First-principles data

Task: estimate the LDA result for Ru2GeAl in P4/mmm.
Answer: calculated bandgap energy 0.00 eV